Computed values

Calculations on CaZrS3 (Pnma) with r2SCAN yield a vibrational free energy (50 K) of 39 meV/atom, a vibrational free energy (100 K) of 36 meV/atom, a vibrational free energy (200 K) of 22 meV/atom, a vibrational free energy (298 K) of -2 meV/atom, a vibrational free energy (600 K) of -119 meV/atom and a vibrational free energy (1000 K) of -332 meV/atom.
Calculations on YInSe3 (R3m) with r²SCAN+rVV10 yield a vibrational free energy (50 K) of 25 meV/atom, a vibrational free energy (100 K) of 19 meV/atom, a vibrational free energy (298 K) of -40 meV/atom, a vibrational free energy (600 K) of -192 meV/atom and a vibrational free energy (1000 K) of -452 meV/atom.
With r²SCAN+U, we obtain for ZnNiPt2O6 (Cmmm) a vibrational free energy (50 K) of 75 meV/atom, a vibrational free energy (100 K) of 74 meV/atom, a vibrational free energy (200 K) of 66 meV/atom, a vibrational free energy (298 K) of 51 meV/atom, a vibrational free energy (600 K) of -27 meV/atom and a vibrational free energy (1000 K) of -185 meV/atom.
With r²SCAN+U, we obtain for BaSn2VF8 (P-1) a vibrational free energy (50 K) of 39 meV/atom, a vibrational free energy (100 K) of 36 meV/atom, a vibrational free energy (200 K) of 19 meV/atom, a vibrational free energy (298 K) of -8 meV/atom, a vibrational free energy (600 K) of -131 meV/atom and a vibrational free energy (1000 K) of -353 meV/atom.
Calculations on Cu2MgGeSe4 (I-42m) with r2SCAN yield a vibrational free energy (50 K) of 29 meV/atom, a vibrational free energy (100 K) of 24 meV/atom, a vibrational free energy (200 K) of 3 meV/atom, a vibrational free energy (298 K) of -30 meV/atom, a vibrational free energy (600 K) of -172 meV/atom and a vibrational free energy (1000 K) of -420 meV/atom.
Calculations on Be2C (Fm-3m) with r2SCAN yield a vibrational free energy (50 K) of 116 meV/atom, a vibrational free energy (100 K) of 116 meV/atom, a vibrational free energy (200 K) of 115 meV/atom, a vibrational free energy (298 K) of 111 meV/atom, a vibrational free energy (600 K) of 72 meV/atom and a vibrational free energy (1000 K) of -29 meV/atom.
Calculations on Ag6BiF12 (P-1) with r2SCAN yield a vibrational free energy (50 K) of 32 meV/atom, a vibrational free energy (100 K) of 27 meV/atom, a vibrational free energy (200 K) of 5 meV/atom, a vibrational free energy (298 K) of -27 meV/atom, a vibrational free energy (600 K) of -167 meV/atom and a vibrational free energy (1000 K) of -413 meV/atom.
With r2SCAN, we obtain for La3In2Ga3O12 (Ia-3d) a vibrational free energy (50 K) of 61 meV/atom, a vibrational free energy (100 K) of 59 meV/atom, a vibrational free energy (200 K) of 49 meV/atom, a vibrational free energy (298 K) of 31 meV/atom, a vibrational free energy (600 K) of -60 meV/atom and a vibrational free energy (1000 K) of -238 meV/atom.
Calculations on Ta3B2 (P4/mbm) with r2SCAN yield a vibrational free energy (50 K) of 59 meV/atom, a vibrational free energy (100 K) of 57 meV/atom, a vibrational free energy (200 K) of 47 meV/atom, a vibrational free energy (298 K) of 28 meV/atom, a vibrational free energy (600 K) of -66 meV/atom and a vibrational free energy (1000 K) of -247 meV/atom.
With r²SCAN+U, we obtain for BiMn(BO3)2 (P-1) a vibrational free energy (50 K) of 92 meV/atom, a vibrational free energy (100 K) of 91 meV/atom, a vibrational free energy (200 K) of 82 meV/atom, a vibrational free energy (298 K) of 67 meV/atom, a vibrational free energy (600 K) of -10 meV/atom and a vibrational free energy (1000 K) of -163 meV/atom.